First-principles data

DFT (r2SCAN) predicts that Ni2La3 (C2/m) (remark: metallic, and in good metals electrons carry most of the heat) has a bulk over shear modulus of 3.27, a longitudinal sound speed of 2.91 km/s, a transverse sound speed of 1.36 km/s, a mean sound speed of 1.53 km/s, a Debye temperature of 153 K and a minimum lattice thermal conductivity of 0.36 W/(m K).
DFT (r2SCAN) gives ordered Rh2ZnIn0.5Ga0.5 (P4/mmm) (remark: metallic, and in good metals electrons carry most of the heat) a bulk over shear modulus of 2.23, a longitudinal sound speed of 5.39 km/s, a transverse sound speed of 2.85 km/s, a mean sound speed of 3.19 km/s, a Debye temperature of 393 K and a minimum lattice thermal conductivity of 1.1 W/(m K).
DFT (r2SCAN) predicts that Zn5Mg4Sc (P4/mmm) (remark: metallic, and in good metals electrons carry most of the heat) has a bulk over shear modulus of 2.02, a longitudinal sound speed of 4.79 km/s, a transverse sound speed of 2.62 km/s, a mean sound speed of 2.92 km/s, a Debye temperature of 334 K and a minimum lattice thermal conductivity of 0.83 W/(m K).
DFT (r2SCAN) predicts that Zn16Ni7Sc6 (Fm-3m) (remark: metallic, and in good metals electrons carry most of the heat) has a bulk over shear modulus of 2.38, a longitudinal sound speed of 5.20 km/s, a transverse sound speed of 2.70 km/s, a mean sound speed of 3.02 km/s, a Debye temperature of 369 K and a minimum lattice thermal conductivity of 0.99 W/(m K).
DFT (r2SCAN) gives Zn3PtY2 (Pmm2) (remark: metallic, and in good metals electrons carry most of the heat) a bulk over shear modulus of 2.39, a longitudinal sound speed of 4.09 km/s, a transverse sound speed of 2.12 km/s, a mean sound speed of 2.37 km/s, a Debye temperature of 260 K and a minimum lattice thermal conductivity of 0.63 W/(m K).
r2SCAN+U predicts that BaCr(PO4)2 (C2/m) has a bulk over shear modulus of 1.58, a longitudinal sound speed of 5.86 km/s, a transverse sound speed of 3.43 km/s, a mean sound speed of 3.80 km/s, a Debye temperature of 479 K and a minimum lattice thermal conductivity of 1.3 W/(m K).
r2SCAN+U gives NiBa4SbO8 (Cmmm) a bulk over shear modulus of 2.72, a longitudinal sound speed of 4.82 km/s, a transverse sound speed of 2.39 km/s, a mean sound speed of 2.69 km/s, a Debye temperature of 320 K and a minimum lattice thermal conductivity of 0.86 W/(m K).
DFT (r2SCAN) predicts that La2PtGa8 (P4/mmm) (remark: metallic, and in good metals electrons carry most of the heat) has a bulk over shear modulus of 1.77, a longitudinal sound speed of 4.19 km/s, a transverse sound speed of 2.38 km/s, a mean sound speed of 2.65 km/s, a Debye temperature of 288 K and a minimum lattice thermal conductivity of 0.66 W/(m K).
DFT (r2SCAN) predicts that PtTi5Sb2 (I4/mcm) (remark: metallic, and in good metals electrons carry most of the heat) has a bulk over shear modulus of 2.02, a longitudinal sound speed of 5.31 km/s, a transverse sound speed of 2.90 km/s, a mean sound speed of 3.23 km/s, a Debye temperature of 368 K and a minimum lattice thermal conductivity of 0.90 W/(m K).
r2SCAN+rVV10 gives Al4CaTe7 (Pmn2_1) a bulk over shear modulus of 1.54, a longitudinal sound speed of 2.91 km/s, a transverse sound speed of 1.72 km/s, a mean sound speed of 1.90 km/s, a Debye temperature of 174 K and a minimum lattice thermal conductivity of 0.33 W/(m K).
DFT (r2SCAN) gives Ti2FeCu (P4/mmm) (remark: metallic, and in good metals electrons carry most of the heat) a bulk over shear modulus of 2.53, a longitudinal sound speed of 5.72 km/s, a transverse sound speed of 2.91 km/s, a mean sound speed of 3.26 km/s, a Debye temperature of 404 K and a minimum lattice thermal conductivity of 1.1 W/(m K).
DFT (r2SCAN) gives Zn3Al7 (C2/m) (remark: metallic, and in good metals electrons carry most of the heat) a bulk over shear modulus of 2.71, a longitudinal sound speed of 5.72 km/s, a transverse sound speed of 2.84 km/s, a mean sound speed of 3.19 km/s, a Debye temperature of 380 K and a minimum lattice thermal conductivity of 1.0 W/(m K).
DFT (r2SCAN) gives CsTlO2 (R-3m) a bulk over shear modulus of 3.56, a longitudinal sound speed of 3.63 km/s, a transverse sound speed of 1.64 km/s, a mean sound speed of 1.85 km/s, a Debye temperature of 209 K and a minimum lattice thermal conductivity of 0.55 W/(m K).
DFT (r2SCAN) predicts that Ga2Pd6Mn (C2/m) (remark: metallic, and in good metals electrons carry most of the heat) has a bulk over shear modulus of 4.72, a longitudinal sound speed of 4.48 km/s, a transverse sound speed of 1.82 km/s, a mean sound speed of 2.06 km/s, a Debye temperature of 251 K and a minimum lattice thermal conductivity of 0.75 W/(m K).
DFT (r2SCAN) predicts that Na3SbS3 (P2_13) has a bulk over shear modulus of 1.93, a longitudinal sound speed of 3.81 km/s, a transverse sound speed of 2.11 km/s, a mean sound speed of 2.35 km/s, a Debye temperature of 245 K and a minimum lattice thermal conductivity of 0.55 W/(m K).
DFT (r2SCAN) predicts that Ir2MgO6 (P321) (remark: metallic, and in good metals electrons carry most of the heat) has a bulk over shear modulus of 1.99, a longitudinal sound speed of 6.47 km/s, a transverse sound speed of 3.55 km/s, a mean sound speed of 3.96 km/s, a Debye temperature of 544 K and a minimum lattice thermal conductivity of 1.6 W/(m K).
r2SCAN+U gives Na2NiV2O4F6·2H2O (P2_1/c) a bulk over shear modulus of 1.88, a longitudinal sound speed of 5.20 km/s, a transverse sound speed of 2.90 km/s, a mean sound speed of 3.23 km/s, a Debye temperature of 440 K and a minimum lattice thermal conductivity of 1.3 W/(m K).
DFT (r2SCAN) predicts that O3-ScNaO2 has a bulk over shear modulus of 1.44, a longitudinal sound speed of 7.87 km/s, a transverse sound speed of 4.73 km/s, a mean sound speed of 5.23 km/s, a Debye temperature of 687 K and a minimum lattice thermal conductivity of 1.9 W/(m K).
DFT (r2SCAN) predicts that ZnIr2Rh3 (P4/mmm) (remark: metallic, and in good metals electrons carry most of the heat) has a bulk over shear modulus of 1.86, a longitudinal sound speed of 5.49 km/s, a transverse sound speed of 3.07 km/s, a mean sound speed of 3.42 km/s, a Debye temperature of 424 K and a minimum lattice thermal conductivity of 1.1 W/(m K).
DFT (r2SCAN) predicts that Ga3CoY (Pm-3m) (remark: metallic, and in good metals electrons carry most of the heat) has a bulk over shear modulus of 1.60, a longitudinal sound speed of 4.99 km/s, a transverse sound speed of 2.91 km/s, a mean sound speed of 3.23 km/s, a Debye temperature of 377 K and a minimum lattice thermal conductivity of 0.92 W/(m K).
DFT (r2SCAN) gives WCuBa2O6 (C2/m) a bulk over shear modulus of 2.41, a longitudinal sound speed of 4.79 km/s, a transverse sound speed of 2.47 km/s, a mean sound speed of 2.77 km/s, a Debye temperature of 343 K and a minimum lattice thermal conductivity of 0.94 W/(m K).
DFT (r2SCAN) gives Pr2Be2GeO7 (P-421m) a bulk over shear modulus of 1.92, a longitudinal sound speed of 6.88 km/s, a transverse sound speed of 3.81 km/s, a mean sound speed of 4.25 km/s, a Debye temperature of 553 K and a minimum lattice thermal conductivity of 1.5 W/(m K).
r2SCAN+rVV10 predicts that C12H20N14Ni (P-1) has a bulk over shear modulus of 2.26, a longitudinal sound speed of 4.20 km/s, a transverse sound speed of 2.22 km/s, a mean sound speed of 2.48 km/s, a Debye temperature of 364 K and a minimum lattice thermal conductivity of 1.2 W/(m K).
DFT (r2SCAN) predicts that MoPt6Au (P4/mmm) (remark: metallic, and in good metals electrons carry most of the heat) has a bulk over shear modulus of 3.27, a longitudinal sound speed of 4.28 km/s, a transverse sound speed of 1.99 km/s, a mean sound speed of 2.24 km/s, a Debye temperature of 268 K and a minimum lattice thermal conductivity of 0.74 W/(m K).